Cu12Au3Ga in P4/mmm | r2SCAN | volume of the conventional unit cell 205.1 Å³ | number of atoms in the cell 16 | volume per atom 12.82 Å³
CdZnTe2 in P3m1 | PBEsol | volume of the conventional unit cell 123.0 Å³ | number of formula units Z 1